Simulation summary

1. intermetallic Pd2LiBi (Fm-3m): PBEsol cell volume (Z = 4) 268.2 Å³, volume per atom 16.76 Å³
2. KCN (Pmmn): HSE06+D3 cell volume (6 atoms) 130.6 Å³, volume per atom 21.77 Å³
3. MgCd5Se2Te4 (P3m1): PBEsol cell volume (Z = 1) 381.0 Å³
4. LiBiSe3 (lithium bismuth selenide) (R-3c): r²SCAN cell volume (hexagonal axes, Z = 6) 765.7 Å³, volume per atom 25.52 Å³
5. WC-type MoP: BLYP cell volume 30.65 Å³, number of formula units Z 1, volume per atom 15.33 Å³
6. CoNiSi4 (cobalt nickel silicide) (R-3m): r²SCAN cell volume (hexagonal axes) 227.7 Å³, number of atoms in the cell 18, volume per atom 12.65 Å³
7. RbScO2 (rubidium scandium oxide) (P4/nmm): r2SCAN-L cell volume 139.8 Å³, number of formula units Z 2
8. Sr2NbN3 (C2/c): r2SCAN+rVV10 cell volume (Z = 8) 838.6 Å³
9. ZrNbMo2Ge2 (zirconium niobium molybdenum germanide) (P4mm): HSEsol cell volume 98.43 Å³, number of formula units Z 1, volume per atom 16.40 Å³
10. Hf2WN (hafnium tungsten nitride) (Immm): HSE06 cell volume 128.3 Å³, number of atoms in the cell 8
11. Ta3Ag2 (I4/mmm): EAM (force field) (remark: doubtful: it relaxed to a cell whose proportions differ from the given one's by over 8%) cell volume 182.9 Å³, number of formula units Z 2, volume per atom 18.29 Å³
12. rock salt GeS: r2SCAN+rVV10 cell volume 154.4 Å³, number of formula units Z 4
13. intermetallic Y2Rh3Zn (R-3m): PBEsol cell volume (hexagonal axes, 18 atoms) 309.4 Å³
14. ScTiP2 (scandium titanium phosphide) (P4/mmm): OFR2 cell volume 67.06 Å³, number of atoms in the cell 4, volume per atom 16.77 Å³
15. intermetallic Pd8AuIn2 (Immm): r²SCAN cell volume (Z = 2) 364.4 Å³
16. LaB4N5 (P21): r²SCAN cell volume (Z = 2) 223.8 Å³, volume per atom 11.19 Å³